DFT results

Task: estimate the r2SCAN result for NiZn2Si (I4/mmm) (on the lattice of NiCu2Si).
Answer: magnetization M 0.00 μB per atom

Q: What does HSE06 give for rhombohedral FrPaAs2 (R-3m, No. 166)?
A: The theoretical lowest direct bandgap is 1.87 eV, the theoretical E_gap with SO coupling is 1.77 eV and the theoretical direct band gap with SOC is 1.85 eV.

Task: estimate the PBEsol result for Na substituting for Co in Co2B (I4/mcm) (1 in 16).
Answer: energy of substitution 3.41 eV

Q: What does r2SCAN+D3(BJ) give for Sn3S2Se4 (Cm)?
A: The unit-cell parameter a is 13.92 Å, the lattice constant b is 3.772 Å, the c-axis length is 8.971 Å, the density is 5.383 g/cm³, the average nearest-neighbor distance is 2.639 Å and the β angle of the conventional unit cell is 105.4 deg.

Task: estimate the r2SCAN+rVV10 result for rhombohedral Bi4Se3 (0001) on rhombohedral AlF3 (0001).
Answer: shortest interfacial contact distance 3.16 Å and interface dipole Δ -0.338 eV

Q: What does r2SCAN give for monoclinic Al4InNPAs3 (Cm, No. 8) (on the lattice of Al4GaNPAs3)?
A: The frequency of the lowest Γ-point optical mode (negative values denote imaginary frequencies) is 77.56 1/cm.

Q: What does HSE06 give for the (101) surface of La2MgO4 (I4/mmm) (ending in MgO over O, from the bulk band edges)?
A: The surface electron affinity is 2.09 eV.

Task: estimate the r2SCAN+rVV10 result for monoclinic Sb4Se3S3 (P21/m, No. 11).
Answer: rigidity modulus 14 GPa and Young's modulus 36 GPa

Q: What does HSE06 give for chalcopyrite ZnSnAs2?
A: The theoretical lowest direct bandgap is 0.70 eV.
Measurements on it find a band gap of 0.73 eV.

Q: What does r2SCAN give for orthorhombic NbNi5Pt6 (Cmmm, No. 65)?
A: The resistivity–mean free path product along the worst axis is 12.9 ×10⁻¹⁶ Ω m² and the spin polarization of the current is 22 %.

Q: What does r2SCAN+rVV10 give for the tetragonal AuSn3Se2 (101) surface (I4/mmm, No. 139) (terminated by a half-occupied layer of Sn over Se, Sn and Au)?
A: The work function φ is 4.40 eV.

Q: What does HSE06 give for hexagonal NpP (P-6m2, No. 187)?
A: The magnetization M is 2.00 μB per atom.